Computed values

Calculations on FeMnNi₄Pd₂ [Pmm2] with DFT-r2SCAN yield a cell volume of 98.29 Å³ and a number of formula units Z of 1.

With DFT-r2SCAN, we obtain for Au₂ScSn [Fm-3m] a conventional cell volume of 313.8 Å³ and a number of atoms in the cell of 16.

Calculations on anatase-type tin dioxide with MACE-MPA-0 (machine-learned potential) yield a cell volume (Z = 4) of 169.4 Å³.

Calculations on Hg₃IrK₂O₆ [C2/m] with DFT-r2SCAN yield a volume of the conventional unit cell (24 atoms) of 377.8 Å³ and a volume per atom of 15.74 Å³.